DFT results

Compound & Space group & System & lab value & Method & Remark & Result \\
\hline
Sr₂Cu₄Ga₃Ge & P4̄m2 & - & - & r2SCAN & - & ΔE_f -0.31 eV atom⁻¹ \\
Ba₂SrCaSb₂O & Immm & - & - & r²SCAN+SOC & The undoped crystal's own electrons and holes change the coefficient by 10 μV/K or more up to 10¹⁹ per cm³ at 900 K, and the second set's often at heavier doping and lower temperature too. Those values hang on the gap, and on giving electrons and holes the same relaxation time. r2SCAN usually makes a gap too narrow. HSE06 gives these bands a gap of 0.76 eV & σ_aa/τ at zero doping and T = 300 K 4.1e-05 ×10¹⁸ per Ω m s; σ_aa/τ at zero doping and T = 600 K 0.025 ×10¹⁸ per Ω m s; σ_aa/τ at zero doping and T = 900 K 0.26 ×10¹⁸ per Ω m s; conductivity-to-relaxation-time ratio (undoped, b direction, 300 K) 2.9e-05 ×10¹⁸ per Ω m s; conductivity-to-relaxation-time ratio (undoped, b direction, 600 K) 0.017 ×10¹⁸ per Ω m s; conductivity-to-relaxation-time ratio (undoped, b direction, 900 K) 0.19 ×10¹⁸ per Ω m s \\
CuAgAu & C2/m & - & - & r2SCAN & - & Cu 3d orbital occupancy per atom 9.8; Cu 3d-band center vs. E_F (occupied states) -2.55 eV; Ag 4d orbital occupancy per atom 9.9; Ag 4d-band center vs. E_F (occupied states) -4.81 eV; Au 5d orbital occupancy per atom 9.8; Au 5d-band center vs. E_F (occupied states) -4.69 eV \\
TiRuCoGe & F4̄3m & - & - & HISS & - & magnetic moment per atom 0.25 μB/atom \\
Fe₈Co₂Ni & C2/m & - & - & r2SCAN & - & average Bader volume of Fe 11.4 Å³; average Bader volume of Co 11.7 Å³; average Bader volume of Ni 12.4 Å³ \\
HfNiZn₁₁ & C2/m & - & - & r2SCAN & - & second-order elastic constant C11 169 GPa; second-order elastic constant C12 83.1 GPa; second-order elastic constant C13 78.3 GPa; second-order elastic constant C22 182 GPa; second-order elastic constant C23 85.8 GPa; second-order elastic constant C33 194 GPa \\
CaNi₄Ge₆ & I4̄2m & - & - & r2SCAN & - & absorptive part of the interband relative permittivity at 3 eV 17; absorptive part of the interband relative permittivity at 5 eV 8.9 \\
BiNbO₄ & I4₁/a & conduction-band electrons & - & r²SCAN+SOC & - & maximum PF/τ at 300 K 27 ×10¹⁰ W/(m K² s); maximum PF/τ at 600 K 37 ×10¹⁰ W/(m K² s); maximum PF/τ at 900 K 42 ×10¹⁰ W/(m K² s) \\
AcNiZn₂ & Cmcm & - & - & r²SCAN, from the optical spectrum & - & free-carrier plasma frequency ω_p 4.13 eV \\
CaGa2As2O7 & R32 & - & - & r2SCAN & - & highest transverse thin-film piezoelectric coefficient e_31,f 0.06 C m⁻²; maximum piezoelectric energy-harvesting figure of merit (FOM) 0.04 GPa \\
Ru3CuAl8 & Immm & (010) surface, 12.5 Å film & - & BEEF-vdW & doubtful: it includes the strain energy of another functional's geometry & γ_surf 1.70 J m⁻² \\
Ca₃Ni₆Sn₅ & Immm & - & - & r2SCAN & - & density of states at the Fermi level with spin-orbit coupling 0.61 per eV per atom \\
Cu₂O₃ & Ia3̄ & - & - & r2SCAN & - & magnetic moment per atom 0.00 μB/atom \\
NaBaIF₂ & P4mm & - & - & r²SCAN+rVV10 & - & E_hull 69 meV per atom; cohesive energy 4.38 eV atom⁻¹; calculated density 4.00 g/cm3; ΔE_f with SOC -3.060 eV atom⁻¹ \\
CaAg₂Sn₂ & I4/mmm & - & - & r2SCAN & - & worst-axis resistivity scaling figure of merit ρ_0 × λ 19.2 ×10⁻¹⁶ Ω m² \\
LiYSi & P6₃/mmc & (112̄8) slab & - & PBEsol & - & E_vac − E_F 3.06 eV \\
Ta2Rh5Pt & Pbam & - & - & r2SCAN & - & average Bader charge of Ta 1.64 e; average Bader charge of Rh -0.48 e; average Bader charge of Pt -0.86 e \\
Cu₃P & P6₃22 & - & Cu3P (P63cm): formation enthalpy = -129 kJ/mol (298 K, relative to white phosphorus) & HSE06 & - & ΔE_f 0.11 eV atom⁻¹ \\
ScHf4N5 & R-3m & - & - & r2SCAN & - & CIE 1976 lightness 97; a* -3; b* (CIELAB color) 11; CIELAB chroma C* 11 \\
MgHf₃N₄ & C2/m & - & - & r2SCAN & - & calculated density 11.30 g/cm3; decomposition energy (negative if stable) 34 meV per atom; cohesive energy 6.79 eV atom⁻¹; density of states at the Fermi level 0.20 per eV per atom \\
SrIrPdAl5 & Imm2 & - & - & r2SCAN & - & ratio of absorption cross-section to particle volume for a small sphere suspended in water at wavelengths of 400 to 700 nm 23 μm²/μm³; ratio of absorption cross-section to particle volume for a small sphere suspended in water at wavelengths of 700 to 1350 nm 4.7 μm²/μm³ \\
AuCrO₂ & R3̄m & - & - & r²SCAN+U & - & calculated E_g (direct) 2.11 eV; calculated band gap in the presence of spin-orbit coupling 1.34 eV \\
CaFeSi₂O₆ hedenbergite & - & - & formation enthalpy = -2838.8 kJ/mol, or -2.9422 eV/atom (hedenbergite, 298 K) & r²SCAN+U & - & ΔE_f -2.93 eV atom⁻¹ \\
Mg4AgZn3 & R-3m & - & - & r2SCAN & - & Ag 4d projected DOS at the Fermi level (states/eV per Ag atom) 0.026; Zn 3d projected DOS at the Fermi level (states/eV per Zn atom) 0.004 \\